Q: What does hybrid DFT (HSE06) give for NiNb$_{2}$Se$_{2}$S$_{4}$ in C2/m?
A: The calculated VBM–CBM gap is 0.00 eV.

Q: What does DFT (r2SCAN) give for a (11$\bar{2}$1) slab of Rh$_{6}$ScGe$_{4}$ in P$\bar{6}$m2?
A: The E$_{surf}$ is 1.75 J/m².

Task: estimate the DFT (r2SCAN) result for Ni$_{3}$Ca$_{2}$Sr$_{2}$C$_{5}$ in C2/m.
Answer: optical dielectric constant (real part, 633 nm) 4.2 and imaginary part of the relative permittivity at 633 nm 7.9

Task: estimate the PBEsol+DMFT result for B2 AlCo.
Answer: max. long-lived d moment (PM state) 0.138 μB, instantaneous d-shell moment (maximum over sites) 1.315 μB and quasiparticle mass renormalization 1.381

Q: What does DFT (r2SCAN) give for Ru$_{5}$Si$_{3}$ in Pbam?
A: The incompressibility is 268 GPa.

Q: What does optB88-vdW give for Hf$_{4}$B$_{2}$GeZn in P$\bar{6}$m2 (lattice fixed to that of Hf$_{4}$C$_{2}$GeZn)?
A: The average DOS within approximately ±0.2 eV of the Fermi level is 0.561 states/eV per atom.

Q: What does DFT (r2SCAN) give for PtPd$_{5}$La$_{2}$ in Pbam?
A: The d$_{NN}$(La–Pd) is 2.97 Å, the Pd–Pd nearest-neighbor distance is 2.97 Å and the d$_{NN}$(Pd–Pt) is 2.97 Å.

Task: estimate the r2SCAN+D3(BJ) result for TiGe3S4Se4 in P3m1 (at 1 GPa).
Answer: calculated VBM–CBM gap 0.00 eV